HSE06+D3 gives Cs3Al2SbTe3 [C2] a calculated band gap of 2.14 eV.

r2SCAN+rVV10 shifted to the HSE06 gap gives Sr₂GeS₄ [Pnma] an onset of direct absorption at 1 per μm of 3.57 eV, a calculated onset above band gap of 0.26 eV, an onset of direct absorption at 10 per μm of 4.34 eV, a direct absorption at 589 nm of 0.00 per μm and an efficiency of an ideal solar cell 0.5 μm thick by direct absorption of 1.0 %.

DFT-r2SCAN gives MgSc4S5 [I4/m] a shear modulus of 58.2 GPa, a Young's modulus of 146 GPa, a Poisson ratio of 0.26, a density of 3.42 g/cm³, a hydrostatic bulk modulus of 100 GPa and a universal anisotropy index of 0.72.

DFT-HSE06 predicts that BaLa2Pt [R3m] (on the lattice of BaLa2Co) has a density of states within about 0.2 eV of the Fermi level of 1.044 states/eV per atom and a mean Fermi velocity of 2.120 10⁵ m/s.

DFT-r2SCAN gives CaScCu₂Si₂ [P3̄m1] a volume of 17.6 Å³/atom.

r2SCAN+rVV10 with HSE06 band edges predicts that R-3m Bi2Te3(0001) on R-3m NaScO2(10-14) has a valence offset (film less substrate) of 0.788 eV and a conduction offset (film less substrate) of -4.74 eV.

DFT-r2SCAN gives FeAl [P4/mmm] a shear modulus of 58 GPa and a Young's modulus of 148 GPa. Measurements on FeAl (B2, Pm-3m) find a Young's modulus of 261 GPa.

MS-PBEl gives W substituting for Sc (site 2 of 3) in Sc3Se2 [Pnma] (1 in 24) a density of states within about 0.4 eV of the Fermi level of 0.570 states/eV per atom.

PBEsol with the coupling to phonons gives LiSn₃Se₄ [I4/mmm] a Sommerfeld coefficient γ of 13.88 mJ/(mol K²).

DFT-r2SCAN gives ZrNiZn [P6̄2m] an elastic constant (C11) of 204 GPa, an elastic constant (C12) of 105 GPa, an elastic constant (C13) of 129 GPa, an elastic constant (C33) of 165 GPa and an elastic constant (C44) of 72.9 GPa.

r2SCAN+rVV10 predicts that basic mercury(II) sulfate [P3₁] has a bulk modulus of 69 GPa.

DFT-r2SCAN gives CoRhGe₂ [Pmc2₁] a field gradient Vzz (Co) of -5.21 ×10²¹ V/m², a field gradient's asymmetry (Co) of 0.53, a quadrupole coupling size (Co) of 52.9 MHz, a highest NQR line (Co) of 11.0 MHz, a field gradient Vzz (Rh) of 5.55 ×10²¹ V/m² and a field gradient's asymmetry (Rh) of 0.27.